At the r²SCAN+rVV10 with HSE06 band edges level, Cmce CoGe2(110) on I-42d CuGaSe2(101) (remark: this method failed a lab check: a barrier's change between two metals on one substrate) shows a Schottky barrier to the conduction band of 0.52 eV and a Schottky barrier to the valence band of 0.85 eV.
At the r²SCAN+rVV10 with HSE06 band edges level, the rhombohedral Sb(0001)/hexagonal BeO(10-10) contact (remark: this method failed a lab check: a barrier's change between two metals on one substrate) shows a Schottky barrier to the conduction band of 5.34 eV and a Schottky barrier to the valence band of 4.26 eV.